DFT results

At the r²SCAN level, Na2GeO3 in Cmc2_1, orthorhombic (remark: signs depend on the cell's orientation) shows a Pockels coefficient r33 of -1.01 pm/V, a Pockels coefficient r13 of -0.37 pm/V, a Pockels coefficient r23 of -0.18 pm/V, a Pockels coefficient r51 of -0.13 pm/V and a Pockels coefficient r42 of 0.09 pm/V.

According to r2SCAN and r2SCAN+rVV10, ordered Sr0.5Ca0.5As in P-62m, hexagonal (remark: signs depend on the cell's orientation) has a Pockels coefficient r11 of -0.23 pm/V.